Calculated properties

Hf3 Mg1 N4 [I4/mmm], +2.25% [001] uniaxial strain / r2SCAN / a 4.448 angstrom / lattice parameter c 9.177 angstrom / mass per unit volume 11.27 g/cm³ / avg. NN distance rNN 2.224 angstrom / shortest Mg nearest-neighbour distance 2.224 angstrom / longest center-to-vertex distance in the Mg coordination polyhedron 2.279 angstrom
Ba2 Bi2 O7 [Imma], temperature: 600 K / r2SCAN / κ_lat (a axis) 1.6 W/mK / lattice thermal conductivity along the b axis 1.8 W/mK / lattice thermal conductivity along the c axis 1.4 W/mK
zinc-blende Si0.5Ge0.5, +3.6% [001] uniaxial strain / PBEsol / minimum optical phonon frequency ω_min at the Γ point (imaginary modes negative) 400.6 cm-1
Ba1 O3 [Aea2] / r2SCAN+D3(BJ) / me* 1.28 m₀